First-principles data

monoclinic La₂AgPO₂ in C2/m; DD-r²SCANH with spin-orbit coupling; DD-r²SCANH Eg(min. direct) − Eg(fundamental) 0.14 eV
triclinic RbNaSe₂O₇ in P1̄; DD-r²SCANH with spin-orbit coupling; DD-r²SCANH Eg(min. direct) − Eg(fundamental) 0.04 eV
orthorhombic AlSiCN in Pmc2₁; DD-r²SCANH; DD-r²SCANH Eg(min. direct) − Eg(fundamental) 0.50 eV
Sr2Ga2F10·H2O in Cmce; DD-r²SCANH with spin-orbit coupling; DD-r²SCANH Eg(min. direct) − Eg(fundamental) 0.00 eV